Calculated properties

## wurtzite AlN (P63mc), Ca on Al's site next to Ca on Al's site
HSE06 results
total magnetization for charge state q = 0: 2 Bohr magnetons
total magnetization for charge state q = -1: 1 Bohr magnetons
total magnetization for charge state q = -2: 0 Bohr magnetons

## ordered Hf0.5Zr0.5O2 (No. 7), complex formed by tungsten incorporated on the hafnium sublattice and strontium incorporated on the hafnium sublattice, an ordered alloy
HSE06 results
remark: some electrons of Sr_Hf–W_Hf(-6) may be the host's own; Sr_Hf–W_Hf(-6) may not be converged
total magnetization for charge state q = -6: 0 Bohr magnetons

## cubic CaF2, complex formed by a calcium-site vacancy and oxygen incorporated on the fluorine sublattice
HSE06 results
remark: O_F–v_Ca(+1) can rearrange into a lower defect; the host may rearrange around O_F–v_Ca(+1); O_F–v_Ca can rearrange into a lower defect
total magnetization for charge state q = +1: 0 Bohr magnetons

## Si2N2O (Cmc21), Al on Si's site next to P on Si's site
HSE06 results
total magnetization for charge state q = +1: 1 Bohr magnetons
total magnetization for charge state q = 0: 0 Bohr magnetons
total magnetization for charge state q = -2: 0 Bohr magnetons

## cubic ZnTe, zinc divacancy
HSE06 results
remark: the host may rearrange around v_Zn–v_Zn(0); v_Zn–v_Zn can rearrange into a lower defect
total magnetization for charge state q = 0: 0 Bohr magnetons

## c-In2O3, hafnium incorporated on the indium sublattice
HSE06 results
total magnetization for charge state q = +1: 0 Bohr magnetons

## diamond cubic Si, complex formed by platinum on a lattice site and aluminum on a lattice site
HSE06 results
total magnetization for charge state q = +1: 0 Bohr magnetons
total magnetization for charge state q = 0: 1 Bohr magnetons

## zincblende Si0.5Ge0.5 (No. 216), silicon-site vacancy, an ordered alloy
HSE06 results
total magnetization for charge state q = +1: 1 Bohr magnetons
total magnetization for charge state q = -1: 3 Bohr magnetons
total magnetization for charge state q = -3: 1 Bohr magnetons

## CuAu-I ordered In0.5Ga0.5As, complex formed by silicon incorporated on the gallium sublattice and silicon incorporated on the gallium sublattice, an ordered alloy
HSE06 results
remark: Si_Ga–Si_Ga(+2) can rearrange into a lower defect
total magnetization for charge state q = +2: 0 Bohr magnetons

## MgO (Fm-3m), B on Mg's site next to Sc on Mg's site
HSE06 results
total magnetization for charge state q = +2: 0 Bohr magnetons
total magnetization for charge state q = +1: 1 Bohr magnetons
total magnetization for charge state q = 0: 0 Bohr magnetons
total magnetization for charge state q = -1: 1 Bohr magnetons

## InGaZnO4 (No. 10), complex formed by nitrogen incorporated on the oxygen sublattice and aluminum incorporated on the gallium sublattice, an ordered alloy
HSE06 results
remark: Al_Ga–N_O(+5) may not be converged
total magnetization for charge state q = +5: 0 Bohr magnetons

## low quartz (SiO2), complex formed by a silicon-site vacancy and carbon incorporated on the silicon sublattice
HSE06 results
remark: C_Si–v_Si(0) may not be converged; C_Si–v_Si can rearrange into a lower defect
total magnetization for charge state q = 0: 0 Bohr magnetons

## ZrSiO4 (No. 141), complex formed by nitrogen incorporated on the oxygen sublattice and lanthanum incorporated on the zirconium sublattice
HSE06 results
remark: La_Zr–N_O(+4) may not be converged; the host may rearrange around La_Zr–N_O(+4)
total magnetization for charge state q = +4: 0 Bohr magnetons

## zinc-blende InP (F-43m), S on P's site next to Zn on In's site
HSE06 results
total magnetization for charge state q = 0: 0 Bohr magnetons

## HfSiO4 (I41/amd), Ti on Hf's site next to Y on Hf's site
HSE06 results
total magnetization for charge state q = +1: 2 Bohr magnetons
total magnetization for charge state q = 0: 1 Bohr magnetons
total magnetization for charge state q = -1: 0 Bohr magnetons
total magnetization for charge state q = -2: 1 Bohr magnetons
total magnetization for charge state q = -3: 2 Bohr magnetons

## diamond-cubic Ge (Fd-3m), B on Ge's site next to a vacancy of Ge
HSE06 results
remark: another spin is within 0.1 eV
total magnetization for charge state q = -1: 0 Bohr magnetons

## β-Si3N4 (No. 176), complex formed by hafnium incorporated on the silicon sublattice and hafnium incorporated on the silicon sublattice
HSE06 results
total magnetization for charge state q = 0: 0 Bohr magnetons
total magnetization for charge state q = -1: 1 Bohr magnetons
total magnetization for charge state q = -2: 0 Bohr magnetons

## monoclinic ZrO2 (P21/c), Y on Zr's site next to Y on Zr's site
HSE06 results
remark: the host may rearrange around Y_Zr–Y_Zr(+1)
total magnetization for charge state q = +1: 1 Bohr magnetons

## 4H-SiC, complex formed by a carbon-site vacancy and chlorine incorporated on the carbon sublattice
HSE06 results
remark: Cl_C–v_C(0) has rearranged away from the named sites
total magnetization for charge state q = 0: 1 Bohr magnetons

## theta-Al2O3 (No. 12), complex formed by a hydrogen interstitial and gallium incorporated on the aluminum sublattice
HSE06 results
total magnetization for charge state q = +1: 0 Bohr magnetons
total magnetization for charge state q = -1: 0 Bohr magnetons

## Cu2O (Pn-3m), Na on Cu's site
HSE06 results
total magnetization for charge state q = 0: 0 Bohr magnetons

## monoclinic HfO2 (P21/c), S on O's site next to interstitial H
HSE06 results
remark: S_O–H_i(+5) may not be converged; a level of S_O–H_i may be missing
total magnetization for charge state q = +5: 0 Bohr magnetons

## rhombohedral LaAlO3, lanthanum-site vacancy
HSE06 results
total magnetization for charge state q = +2: 5 Bohr magnetons
total magnetization for charge state q = +1: 4 Bohr magnetons
total magnetization for charge state q = -1: 2 Bohr magnetons
total magnetization for charge state q = -2: 1 Bohr magnetons
total magnetization for charge state q = -3: 0 Bohr magnetons

## cubic Sc2O3, complex formed by a scandium-site vacancy and silicon incorporated on the scandium sublattice
HSE06 results
remark: the host may rearrange around Si_Sc–v_Sc(+1)
total magnetization for charge state q = +1: 1 Bohr magnetons

## β-Ga2O3, complex formed by nitrogen incorporated on the oxygen sublattice and carbon incorporated on the oxygen sublattice
HSE06 results
total magnetization for charge state q = +3: 0 Bohr magnetons
total magnetization for charge state q = +1: 0 Bohr magnetons
total magnetization for charge state q = -1: 0 Bohr magnetons

## c-BN, complex formed by a hydrogen interstitial and carbon incorporated on the boron sublattice
HSE06 results
total magnetization for charge state q = +2: 0 Bohr magnetons
total magnetization for charge state q = +1: 1 Bohr magnetons
total magnetization for charge state q = 0: 0 Bohr magnetons
total magnetization for charge state q = -2: 0 Bohr magnetons

## zincblende GaAs (No. 216), complex formed by selenium incorporated on the arsenic sublattice and carbon incorporated on the arsenic sublattice
HSE06 results
total magnetization for charge state q = 0: 0 Bohr magnetons

## wurtzite GaN (No. 186), complex formed by a fluorine interstitial and sulfur incorporated on the nitrogen sublattice
HSE06 results
total magnetization for charge state q = 0: 0 Bohr magnetons

## α-SnO, complex formed by a hydrogen interstitial and nitrogen incorporated on the oxygen sublattice
HSE06 results
total magnetization for charge state q = 0: 0 Bohr magnetons